DFT results

Formula  Space group  Functional  Result
Hf₂Zr₃Ir₃H  P6₃/mcm  DFT-r2SCAN  calculated density 12.98 g/cc; energy relative to competing phases 26 meV per atom; cohesive energy per atom 6.77 eV atom⁻¹; DOS at EF 0.89 per eV per atom
Rb₂PdBr₄  Cmce  r²SCAN+rVV10  calculated density 4.30 g/cc; energy relative to competing phases 1 meV per atom; cohesive energy per atom 3.05 eV atom⁻¹
LaSbSiO₆  P312  DFT-r2SCAN  calculated density 5.61 g/cc; energy relative to competing phases 35 meV per atom; cohesive energy per atom 5.82 eV atom⁻¹
CsTl₂TaS₄  P4̄2₁c  DFT-r2SCAN  calculated density 5.59 g/cc; energy relative to competing phases 3 meV per atom; cohesive energy per atom 4.14 eV atom⁻¹